{"compound": "cubic Ni12ZnGe3", "space_group": "No. 229", "method": "PBEsol", "conventional cell volume [Å³]": 350.4, "number of atoms in the cell": 32, "volume per atom [Å³]": 10.95}
{"compound": "orthorhombic CdSnSeTe", "space_group": "No. 38", "method": "r²SCAN+rVV10", "conventional cell volume (Z = 2) [Å³]": 222.3}
{"compound": "L10 MnGa", "space_group": "P4/mmm", "method": "PW91", "conventional cell volume [Å³]": 26.97, "number of formula units Z": 1, "volume per atom [Å³]": 13.49}
{"compound": "monoclinic Sc6AsP4Bi", "space_group": "No. 12", "method": "PBEsol", "conventional cell volume [Å³]": 471.9, "number of atoms in the cell": 24}
{"compound": "hexagonal Ti3Ni3AlSi2", "space_group": "No. 189", "method": "r²SCAN", "conventional cell volume [Å³]": 119.6, "number of atoms in the cell": 9}
{"compound": "tetragonal MgLa4HgSe8", "space_group": "No. 82", "method": "PBE+D3(BJ)", "conventional cell volume [Å³]": 718.5, "number of formula units Z": 2, "volume per atom [Å³]": 25.66}
{"compound": "tetragonal NaLiTe", "space_group": "No. 129", "method": "LDA", "conventional cell volume (6 atoms) [Å³]": 139.6}
{"compound": "Ga5PBi3Sb", "space_group": "R3m", "method": "HSE12s", "conventional cell volume (hexagonal axes, Z = 3) [Å³]": 865.6, "volume per atom [Å³]": 28.85}
{"compound": "monoclinic C2H9N4Te4P", "space_group": "No. 9", "method": "PET-OMat-S+D3(BJ) (machine-learned potential)", "conventional cell volume [Å³]": 1265, "number of atoms in the cell": 80, "volume per atom [Å³]": 15.82}
{"compound": "rhombohedral PbCdSeTe", "space_group": "No. 160", "method": "LDA", "conventional cell volume (hexagonal axes) [Å³]": 324.6, "number of formula units Z": 3}
{"compound": "Ni3Pd3Sn2", "space_group": "Pm", "method": "WC", "conventional cell volume (Z = 1) [Å³]": 114.8, "volume per atom [Å³]": 14.34}
{"compound": "triclinic VFeIrNi", "space_group": "No. 2", "method": "SevenNet-l3i5 (machine-learned potential)", "conventional cell volume (4 atoms) [Å³]": 49.33}